MACE-MPA-0 (machine-learned potential) gives Fe2CoNiPt2 (space group Amm2) a unit cell volume (12 atoms) of 156.9 Å³.
PET-OMat-S (machine-learned potential) predicts that MgYPd2 (space group P4/mmm) has a unit-cell volume (4 atoms) of 76.46 Å³.